{"compound": "Ca2ZnIn2", "space_group": "C2/m", "method": "SG4", "cell volume [Å³]": 521.4, "number of atoms in the cell": 20}
{"compound": "Hg3S2Te", "space_group": "P3m1", "method": "PBE", "volume of the unit cell [Å³]": 180.2, "number of formula units Z": 1}
{"compound": "CaW6O12", "space_group": "R-3", "method": "r2SCAN", "unit cell volume (hexagonal axes, Z = 3) [Å³]": 715.4}
{"compound": "Ag26MgF27", "space_group": "Fm-3m", "method": "r2SCAN", "conventional cell volume [Å³]": 3180, "number of atoms in the cell": 216}
{"compound": "KO3", "space_group": "P21", "method": "r²SCAN+rVV10", "unit-cell volume (8 atoms) [Å³]": 114.7, "volume per atom [Å³]": 14.34}
{"compound": "V6SiC3", "space_group": "P21/m", "method": "r2SCAN", "cell volume (20 atoms) [Å³]": 216.2}
{"compound": "CsRbTlInO4", "space_group": "P2/m", "method": "r2SCAN", "volume of the unit cell [Å³]": 135.1, "number of formula units Z": 1}
{"compound": "SiS2F5", "space_group": "C2/m", "method": "r²SCAN+D3(BJ)", "unit cell volume [Å³]": 226.9, "number of formula units Z": 2}
{"compound": "LiYMgTe3", "space_group": "P6322", "method": "r²SCAN+rVV10", "volume of the unit cell (12 atoms) [Å³]": 332.6}
{"compound": "SrV2O6", "space_group": "Pnma", "method": "HSE06", "unit cell volume [Å³]": 455.0, "number of formula units Z": 4}
{"compound": "CaScB4", "space_group": "P6/mmm", "method": "PBEsol", "unit cell volume [Å³]": 64.99, "number of formula units Z": 1, "volume per atom [Å³]": 10.83}
{"compound": "NaAg2F4", "space_group": "I4/mmm", "method": "r2SCAN", "cell volume V [Å³]": 199.2, "number of formula units Z": 2, "volume per atom [Å³]": 14.23}
{"compound": "MnFeB2", "space_group": "Pmc21", "method": "r2SCAN", "unit cell volume [Å³]": 66.48, "number of atoms in the cell": 8}
{"compound": "LaPd3Se4", "space_group": "Pm-3n", "method": "PBE", "cell volume (16 atoms) [Å³]": 361.7}
{"compound": "Y2OTe2", "space_group": "P-6m2", "method": "SevenNet-0 (machine-learned potential)", "volume of the unit cell [Å³]": 139.7, "number of formula units Z": 1, "volume per atom [Å³]": 27.94}
{"compound": "SnPtSe4", "space_group": "P21/m", "method": "LDA", "conventional cell volume [Å³]": 270.2, "number of formula units Z": 2}